orthorhombic Hf₃Ru₄Sn in Pmmm, No. 47, ruthenium-99 Mössbauer spectra by r²SCAN → average isomer shift relative to Ru metal -0.30 mm/s
orthorhombic Ta₆Ru₅Pt in Immm, No. 71, ruthenium-99 Mössbauer spectra by r²SCAN → average isomer shift relative to Ru metal 0.02 mm/s
cubic Ti₄Ru₇Ge₆ in Im3̄m, No. 229, ruthenium-99 Mössbauer spectra by r²SCAN → average isomer shift relative to Ru metal -0.26 mm/s
orthorhombic Y₈Ru₃Pt₂ in Cmmm, No. 65, ruthenium-99 Mössbauer spectra by r²SCAN → average isomer shift relative to Ru metal 0.08 mm/s